DFT (r2SCAN) run on Rh4PdPt2 (R-3m) finished: unscreened Drude plasma energy = 7.36 eV, lowest of the three principal unscreened plasma energies = 6.68 eV, localised surface plasmon Q factor (−ε_1/ε_2) for 633 nm light = 1.3, solar absorptance at zero transmittance = 17 %, luminous transmittance of a 10 nm thick film = 14 %, width of the hyperbolic frequency range = 0.00 eV
DFT (r2SCAN) run on MgPd3In2 (P-3m1) finished: unscreened Drude plasma energy = 7.60 eV, lowest plasmon energy = 11.59 eV, localised surface plasmon Q factor (−ε_1/ε_2) for 633 nm light = 2.5, solar absorptance at zero transmittance = 26 %, luminous transmittance of a 10 nm thick film = 65 %, width of the hyperbolic frequency range = 0.00 eV
DFT (r2SCAN) run on Th2CuC2 (I4/mmm) finished: unscreened Drude plasma energy = 3.72 eV, lowest of the three principal unscreened plasma energies = 3.58 eV, lowest plasmon energy = 14.39 eV, solar absorptance at zero transmittance = 57 %, luminous transmittance of a 10 nm thick film = 34 %, width of the hyperbolic frequency range = 0.00 eV
DFT (r2SCAN) run on ScMg2Ni (I4/mmm) finished: unscreened Drude plasma energy = 4.88 eV, lowest of the three principal unscreened plasma energies = 4.41 eV, lowest plasmon energy = 12.94 eV, localised surface plasmon Q factor (−ε_1/ε_2) for 633 nm light = 0.30, solar absorptance at zero transmittance = 34 %, luminous transmittance of a 10 nm thick film = 33 %
DFT (r2SCAN) run on Zr4GeC2 (Cmcm) finished: unscreened Drude plasma energy = 3.22 eV, lowest of the three principal unscreened plasma energies = 2.70 eV, lowest plasmon energy = 18.53 eV, solar absorptance at zero transmittance = 51 %, luminous transmittance of a 10 nm thick film = 29 %, width of the hyperbolic frequency range = 0.00 eV
DFT (r2SCAN) run on BaZnAl2 (R-3m) finished: unscreened Drude plasma energy = 4.24 eV, lowest of the three principal unscreened plasma energies = 3.48 eV, lowest plasmon energy = 10.37 eV, solar absorptance at zero transmittance = 47 %, luminous transmittance of a 10 nm thick film = 27 %, width of the hyperbolic frequency range = 0.00 eV
DFT (r2SCAN) run on Ba2PdAu (Fm-3m) finished: unscreened Drude plasma energy = 4.52 eV, lowest plasmon energy = 1.16 eV, onset of interband transitions = 1.15 eV, photon-energy span of the clear window above the plasmon = 0.00 eV, solar absorptance at zero transmittance = 51 %, luminous transmittance of a 10 nm thick film = 26 %
r2SCAN+rVV10 run on SbSe2 (P-3m1) finished: unscreened Drude plasma energy = 3.77 eV, lowest of the three principal unscreened plasma energies = 2.96 eV, lowest plasmon energy = 0.99 eV, onset of interband transitions = 1.06 eV, photon-energy span of the clear window above the plasmon = 0.07 eV, solar absorptance at zero transmittance = 62 %
DFT (r2SCAN) run on Zr2ZnC (R-3m) finished: unscreened Drude plasma energy = 3.75 eV, lowest of the three principal unscreened plasma energies = 2.89 eV, lowest plasmon energy = 15.81 eV, solar absorptance at zero transmittance = 49 %, luminous transmittance of a 10 nm thick film = 36 %, width of the hyperbolic frequency range = 0.00 eV
DFT (r2SCAN) run on Zn2Ga3Sn (Cmcm) finished: unscreened Drude plasma energy = 7.61 eV, lowest of the three principal unscreened plasma energies = 7.26 eV, lowest plasmon energy = 13.43 eV, localised surface plasmon Q factor (−ε_1/ε_2) for 633 nm light = 2.0, solar absorptance at zero transmittance = 12 %, luminous transmittance of a 10 nm thick film = 10 %
DFT (r2SCAN) run on DySe2 (P4/nmm) finished: unscreened Drude plasma energy = 5.44 eV, lowest of the three principal unscreened plasma energies = 0.25 eV, lowest plasmon energy = 18.14 eV, solar absorptance at zero transmittance = 48 %, width of the hyperbolic frequency range = 1.74 eV
DFT (r2SCAN) run on Sc10C3Bi4 (I4/mmm) finished: unscreened Drude plasma energy = 2.96 eV, lowest of the three principal unscreened plasma energies = 1.79 eV, lowest plasmon energy = 15.02 eV, solar absorptance at zero transmittance = 55 %, luminous transmittance of a 10 nm thick film = 44 %, width of the hyperbolic frequency range = 0.00 eV
r2SCAN+rVV10 run on Ba3AuN (P21/m) finished: unscreened Drude plasma energy = 1.46 eV, lowest of the three principal unscreened plasma energies = 1.11 eV, lowest plasmon energy = 7.78 eV, solar absorptance at zero transmittance = 61 %, luminous transmittance of a 10 nm thick film = 52 %, width of the hyperbolic frequency range = 0.00 eV
DFT (r2SCAN) run on BaRuIrB2 (I-4m2) finished: unscreened Drude plasma energy = 3.49 eV, lowest of the three principal unscreened plasma energies = 1.32 eV, lowest plasmon energy = 12.36 eV, solar absorptance at zero transmittance = 63 %, luminous transmittance of a 10 nm thick film = 41 %, width of the hyperbolic frequency range = 0.36 eV
r2SCAN+rVV10 run on Ti2AsSe6 (C2/m) finished: unscreened Drude plasma energy = 2.19 eV, lowest of the three principal unscreened plasma energies = 0.72 eV, lowest plasmon energy = 7.37 eV, solar absorptance at zero transmittance = 60 %, luminous transmittance of a 10 nm thick film = 48 %, width of the hyperbolic frequency range = 0.10 eV
DFT (r2SCAN) run on YTa6Sn6 (P6/mmm) finished: unscreened Drude plasma energy = 2.43 eV, lowest of the three principal unscreened plasma energies = 1.80 eV, lowest plasmon energy = 17.33 eV, solar absorptance at zero transmittance = 45 %, luminous transmittance of a 10 nm thick film = 25 %, width of the hyperbolic frequency range = 0.00 eV